Calculated properties

| compound | symmetry | system | method | fundamental gap from single-shot GW on top of r²SCAN [eV] | smallest same-spin direct gap from G0W0 on top of r²SCAN [eV] | spin splitting of the conduction band edge (r2SCAN+G0W0) [eV] | energy separation between the spin-up and spin-down valence band maxima in single-shot GW starting from r2SCAN [eV] |
|---|---|---|---|---|---|---|---|
| monoclinic Mn$_{3}$Ga$_{2}$O$_{8}$ | C2/m | start: r²SCAN | G₀W₀@r²SCAN | 2.68 | 2.73 | 0.00 | 0.00 |
| monoclinic Cu$_{2}$Ti$_{3}$O$_{8}$ | C2/m | start: r²SCAN | G₀W₀@r²SCAN | 2.39 | 2.49 | 0.00 | 0.00 |